Calculated properties

monoclinic BaB₂P₄ (C2, #5) was studied in r2SCAN+rVV10, where its formation energy equals -0.60 eV/atom.

tetragonal Mg₂Ag₂BiSb (P-4m2, #115) was studied in PET-OMAD-S (machine-learned potential), where its transverse speed of sound in a polycrystal equals 1.443 km/s and its elastic Debye temperature equals 169.5 K.

Within HSE06@PBE, tetragonal CdZn₂SSe₂ (I-4m2, #119) (on the lattice of MgZn2SSe2) is found to have a calculated smallest direct gap of 2.214 eV.

Within PBEsol, trigonal In₂AlP₂Sb (P3m1, #156) is found to have a volume of 26.4 Å³/atom.

tetragonal WMn₂FeCo₄ (P4/mmm, #123) was studied in r²SCAN, where its largest atomic moment equals 3.46 μB, its magnetisation equals 1.88 T, its size of the spin polarisation at Fermi level equals 77 % and its lead of parallel spins over the best other order equals 65 meV per magnetic atom.

Within LAK, trigonal AuCu₂In (P-3m1, #164) (remark: doubtful: it includes the strain energy of another functional's geometry) is found to have a formation energy of 0.18 eV/atom.

Within SevenNet-0+D3(BJ) (machine-learned potential), a sheet of rhombohedral MoSeTe (R3m, #160) (1 layer) is found to have a cleavage energy of 0.55 J/m2.

orthorhombic LaPtAl₂ (Cmcm, #63) was studied in r²SCAN, where its density equals 7.53 g/cm³, its energy above competing phases equals -20 meV/atom, its cohesive energy equals 5.22 eV/atom and its states at Fermi level equals 0.41 per eV per atom.

Within r²SCAN, NiAs-type PdTe is found to have a density of states within about 0.2 eV of the Fermi level of 0.535 states/eV per atom, a Drude plasma energy (mean over directions) of 5.645 eV, a Drude plasma energy (in the basal plane) of 5.088 eV, a Drude plasma energy (along c) of 6.619 eV, a resistivity times mean free path, ρλ (mean over directions) of 10.45 10⁻¹⁶ Ω m² and a resistivity times mean free path, ρλ (in the basal plane) of 13.35 10⁻¹⁶ Ω m².

PtCu (P-6m2) was studied in PBEsol, where its phonon-limited resistivity at 300 K equals 4.2 μΩ cm.

tetragonal NaMn₂AsTe (P4mm, #99) was studied in r2SCAN+rVV10, where its volume equals 26.0 Å³/atom.

Li2BaMg2Te4 (C2/m) was studied in HSEsol, where its net magnetic moment equals 0.00 μB/atom.